Simulation summary

Crystal, Space group, Method, Electronic permittivity by r2SCAN
BaSeO3, "R3m, rhombohedral", r2SCAN meta-GGA, 3.64
ordered BaHf0.5Ti0.5S3, "P21/c, monoclinic", r2SCAN meta-GGA, 11.02
PtIn6Ga2O8, "Fm-3m, cubic", r2SCAN meta-GGA, 6.63
Na5Mg6Zn4Al5S20, I-4, r2SCAN meta-GGA, 4.04
Bi2Si3O9, "P63/m, hexagonal", r2SCAN meta-GGA, 3.39